Simulation summary

According to PBEsol, Cr3FeCo4 (Pmm2) has a volume of the conventional unit cell of 81.93 Å³ and a number of formula units Z of 1.

According to PBEsol, cubic Rb6Bi2SC4O16 (Fd-3) has a cell volume of 4071 Å³ and a number of atoms in the cell of 232.

According to r²SCAN, tetragonal LuFe2CoC (P4/mmm) has a cell volume (Z = 1) of 62.97 Å³.

At the PBEsol level, HfTaW2Si2 (Fmm2) shows a unit cell volume of 370.5 Å³ and a number of atoms in the cell of 24.

According to PET-OMat-S (machine-learned potential), TiAl3-type Pd3In (I4/mmm) has a unit cell volume (Z = 2) of 131.6 Å³ and a volume per atom of 16.45 Å³.

According to r²SCAN, rhombohedral AlSiP (R3m) has a unit-cell volume (hexagonal axes) of 369.5 Å³ and a number of formula units Z of 6.

At the r²SCAN level, CePtIn4 (Cmcm) shows a unit cell volume (Z = 4) of 571.9 Å³.

At the r²SCAN level, monoclinic Sc4TiVCo6 (C2/m) (remark: doubtful) shows a conventional cell volume of 348.7 Å³, a number of formula units Z of 2 and a volume per atom of 14.53 Å³.

At the PBEsol level, full-Heusler TiRu2Si shows a volume of the unit cell (Z = 4) of 209.3 Å³.

According to LDA, monoclinic GeTe3S (Cm) has a conventional cell volume of 549.8 Å³ and a number of atoms in the cell of 20.

At the PBEsol level, orthorhombic CuCrTiSe4 (Ima2) shows a cell volume (28 atoms) of 552.1 Å³ and a volume per atom of 19.72 Å³.

At the r²SCAN level, tetragonal MgIr4Al3 (P4/mmm) shows a unit cell volume of 108.9 Å³, a number of formula units Z of 1 and a volume per atom of 13.61 Å³.